Sr2TiO(AsO4)2 (Cc, #9) was studied in DFT (r2SCAN), where its energy above hull equals 0.0 meV/atom, its cohesive energy equals 5.35 eV/atom and its density equals 4.67 g/cm³.

Within r²SCAN+U+rVV10, Cs3RbMn2Br8 (P-3m1, #164) is found to have an energy above hull of 84 meV/atom and a density of 3.63 g/cm³.

Ba3Cu2HgO6 (P4/mmm, #123) was studied in r²SCAN+U, where its energy above hull equals 20 meV/atom, its density equals 6.71 g/cm³ and its formation energy with spin-orbit coupling equals -1.884 eV/atom.

Cs2GeOSeS (C2/m, #12) was studied in r²SCAN+rVV10, where its energy above hull equals 16 meV/atom, its cohesive energy equals 3.78 eV/atom and its density equals 4.02 g/cm³.

Bi2FeInO6 (R3) was studied in r²SCAN+U, where its energy above hull equals 38 meV/atom, its density equals 8.39 g/cm³ and its formation energy with spin-orbit coupling equals -1.465 eV/atom.

CdZnSn2As4 (I-4) was studied in r²SCAN+rVV10, where its energy above hull equals 6 meV/atom, its cohesive energy equals 2.98 eV/atom, its density equals 5.61 g/cm³ and its formation energy with spin-orbit coupling equals -0.207 eV/atom.

H2O (Cmc21) was studied in r²SCAN+rVV10, where its energy above hull equals 0.0 meV/atom, its cohesive energy equals 3.57 eV/atom and its density equals 1.01 g/cm³. In the lab, it shows a density of 0.92 g/cm³ (ice XI (orthorhombic)). In the lab, H2O (ice, P63/mmc) shows a cohesive energy of 977.22 kJ/mol (270 K, enthalpy of atomisation from thermochemical data).

Within r²SCAN+rVV10, C9H13NO6S (P21, #4) is found to have an energy above hull of 149 meV/atom, a cohesive energy of 4.68 eV/atom and a density of 1.59 g/cm³.

Within r²SCAN+rVV10, In2S3 (I41md, #109) is found to have an energy above hull of 108 meV/atom, a cohesive energy of 3.57 eV/atom and a density of 3.63 g/cm³. Experimentally, In2S3 (I41/amd) has a cohesive energy of 3.45 eV per atom (heats of formation). Experimentally, In2S3 (β, I41/amd) has a density of 4.63 g/cm³ (300 K).

Ca12Al14O33 (I-4) was studied in DFT (r2SCAN), where its energy above hull equals 17 meV/atom, its cohesive energy equals 6.16 eV/atom and its density equals 2.69 g/cm³. In experiments on Ca12Al14O33 (I-43d), the density is 2.69 g/cm³.

Within r²SCAN+U, Ra2CeTaO6 (C2/m, #12) is found to have an energy above hull of 0.0 meV/atom and a density of 8.72 g/cm³.

Ba2Ca(BO3)2 (C2/m, #12) was studied in DFT (r2SCAN), where its energy above hull equals 0.0 meV/atom, its cohesive energy equals 6.34 eV/atom and its density equals 4.72 g/cm³.

Within r²SCAN+rVV10, C13H13BrN2O5 (P21) is found to have an energy above hull of 341 meV/atom, a cohesive energy of 4.82 eV/atom and a density of 1.78 g/cm³.

MnTa3(PO4)6 (P1, #1) was studied in r²SCAN+U, where its energy above hull equals 0.0 meV/atom, its density equals 4.07 g/cm³ and its formation energy with spin-orbit coupling equals -2.718 eV/atom.

Within r²SCAN+rVV10, CdS (Pm-3n, #223) is found to have an energy above hull of 138 meV/atom, a cohesive energy of 2.85 eV/atom and a density of 3.86 g/cm³. In experiments on CdS (greenockite, P63mc), the density is 4.8 g/cm³ (specific gravity of mineral). In experiments on CdS (phase not stated), the cohesive energy is 132 kcal/mol, or 2.86 eV per atom (four-coordinate structure).

Within r²SCAN+rVV10, C38H38O2 (P-1, #2) is found to have an energy above hull of 149 meV/atom, a cohesive energy of 5.04 eV/atom and a density of 1.30 g/cm³.

Within DFT (r2SCAN), LaSiO3F (P-62c, #190) is found to have an energy above hull of 0.0 meV/atom, a cohesive energy of 6.64 eV/atom and a density of 4.93 g/cm³.

C13H12CrO5 (P-1, #2) was studied in r²SCAN+rVV10, where its energy above hull equals 305 meV/atom, its cohesive energy equals 5.03 eV/atom and its density equals 1.70 g/cm³.

Within DFT (r2SCAN), BaNdZn3GaO7 (P63mc) (remark: 4f levels left out) is found to have an energy above hull of 5 meV/atom and a density of 5.84 g/cm³.

CsLuMgSe3 (Cmcm) was studied in r²SCAN+rVV10, where its energy above hull equals 11 meV/atom, its cohesive energy equals 4.34 eV/atom and its density equals 5.25 g/cm³.

Ti2IBrCl2 (Pmn21) was studied in r²SCAN+U+rVV10, where its energy above hull equals 22 meV/atom, its density equals 3.69 g/cm³ and its formation energy with spin-orbit coupling equals -1.534 eV/atom.

KCoBr4 (Fddd, #70) was studied in r²SCAN+U+rVV10, where its energy above hull equals 154 meV/atom and its density equals 3.30 g/cm³.

Within DFT (r2SCAN), PmBN2 (R-3c, #167) (remark: 4f levels left out) is found to have an energy above hull of 0.0 meV/atom and a density of 6.34 g/cm³.

Na4Ga3Ge3O12Cl (P-43n, #218) was studied in DFT (r2SCAN), where its energy above hull equals 0.0 meV/atom, its cohesive energy equals 4.61 eV/atom and its density equals 3.27 g/cm³.